DFT results

When Zn4Se3Te in I-42m is calculated with r2SCAN, the mean electron effective mass is 0.12 electron masses. We ran GLLB-SC on C8H18N2O4 in C2/m (2 GPa) (remark: doubtful) and found that its mean electron effective mass is 2.35 electron masses. We ran r2SCAN on Cd2Sn3O8 in C2/m and found that its mean electron effective mass is 0.24 electron masses. We ran r2SCAN on Ru2Sb2O7 in Fd-3m and found that its mean electron effective mass is 3.60 electron masses. When TiZr2SrBa2O9 in P-3m1 (at the lattice parameters of Ba2SrZr2PbO9) is calculated with PBEsol, the mean electron effective mass is 0.67 electron masses. We ran r2SCAN+U+rVV10 on NH4VO(PO4)·H2O in P2_1 and found that its mean electron effective mass is 32.00 electron masses. We ran r2SCAN+rVV10 on TiHfS6 in Pm and found that its mean electron effective mass is 0.98 electron masses. We ran r2SCAN on Sr5N2Se2 in C2/m and found that its mean electron effective mass is 0.28 electron masses.